ordered Ba₀.₅Ca₀.₅Ga₂O₄ (P3̄1m) by r2SCAN => optical dielectric constant calculated with r2SCAN 3.37
NaLiH6PtO6 (P3) by MACE-MPA-0+D3(BJ) (machine-learned potential) => formation enthalpy -1.31 eV per atom